Computed values

crystal & space group & case & functional & result \\
\hline
TaOI₂ & C2/m & 600 K & r2SCAN+rVV10 & phonon frequency at 50% of cumulative κ_lat (grain size 100 nm) 75 cm^-1; phonon frequency at 90% of cumulative κ_lat (grain size 100 nm) 460 cm^-1 \\
BeHg3S4 & P-43m & - & hybrid DFT (HSE06) & volume per atom 22.4 Å³ per atom \\
Cs₂NaCeBr₆ & Fm3̄m & - & r2SCAN+U & magnetic moment 0.10 Bohr magnetons per atom \\
CsAcSe₂ & R3̄m & - & r2SCAN+rVV10 shifted to the HSE06 gap & refractive index perpendicular to the c axis at 589 nm 2.29; real part of the refractive index for E ∥ c at 589 nm 2.20 \\
In₆AlSb₇ & R3m & uniaxial strain ε = -1.5% along [11̄00] & DFT (r2SCAN) & unit-cell parameter a 4.555 Å; c-axis length 79.01 Å; calculated density 5.448 g/cm^3; average nearest-neighbor distance 2.788 Å; smallest first-neighbour distance of indium 2.811 Å; first-shell In bond distance (max.) 2.847 Å \\
WRu3 & P63/mmc & - & DFT (r2SCAN) & √⟨u²⟩ per Cartesian component for W at 0 K 0.028 Å; √⟨u²⟩ per Cartesian component for Ru at 0 K 0.031 Å \\
Sr2Cu2Cl7 & C2/m & - & r2SCAN+rVV10 & E_above_hull 105 meV atom⁻¹; cohesive energy 3.77 eV atom⁻¹; calculated density 2.90 g/cm^3 \\
tetragonal copper(I) sulfide & - & Sᵢ, at the allowed chemical potentials that minimize its formation energy & r2SCAN with HSE06 band edges & E_form at the VBM (q = +2) 2.84 eV; E_form at the VBM (q = 0) 2.01 eV; E_form at the VBM (q = -1) 4.25 eV; E_form at the VBM (q = -2) 5.69 eV \\
Na₂GeTeO₆ & P3̄1c & - & DFT (r2SCAN) & √⟨u²⟩ per Cartesian component for Na at 0 K 0.062 Å; √⟨u²⟩ per Cartesian component for Ge at 0 K 0.034 Å; √⟨u²⟩ per Cartesian component for Te at 0 K 0.029 Å; √⟨u²⟩ per Cartesian component for O at 0 K 0.054 Å \\
barium indium tantalate (Ba₂InTaO₆) & Fm3̄m & neutral V(Ta), Ta-rich & DFT (r2SCAN) & unrelaxed defect formation energy 20.08 eV; ΔM_tot 1 μB \\
Sc3CBi & Cmcm & - & DFT (r2SCAN) & Fermi-level DOS projected onto Sc 3d orbitals (per eV per Sc atom) 0.86; Fermi-level DOS projected onto C 2p orbitals (per eV per C atom) 0.058; Fermi-level DOS projected onto Bi 6s orbitals (per eV per Bi atom) 0.009; Fermi-level DOS projected onto Bi 6p orbitals (per eV per Bi atom) 0.17 \\
Ca₂ZnN₂ & I4/mmm & Li(Zn), at the allowed chemical potentials that minimize its formation energy & r2SCAN with HSE06 band edges & E_form at the VBM (q = 0) 1.67 eV; E_form at the VBM (q = -1) 1.74 eV \\
rock-salt CaO & Fm-3m & N on O's site, in the growth that favours it most & r2SCAN with HSE06 band edges & E_form at the VBM (q = 0) 1.18 eV; E_form at the VBM (q = -1) 3.63 eV \\
Sr₄CdTl₃ & I4/mmm & - & DFT (r2SCAN) & Vzz at the Sr nucleus -0.79 ×10²¹ V/m²; (Vxx − Vyy)/Vzz at the Sr site 0.54; unsigned quadrupole coupling constant (QCC) of Sr 5.86 MHz; highest Sr NQR frequency 0.953 MHz; Vzz at the Cd nucleus -0.43 ×10²¹ V/m²; (Vxx − Vyy)/Vzz at the Cd site 0.00 \\
CsIrS₂ & R3̄m & - & PET-MAD-S 1.6 (machine-learned potential) & lowest zone-center optical phonon frequency (negative if imaginary) 57.72 cm^-1 \\
CaY₂P & R3̄m & - & r2SCAN+rVV10 & spectral extent of optical hyperbolicity 0.00 eV; mean interband ε″ (800–2500 nm) 22 \\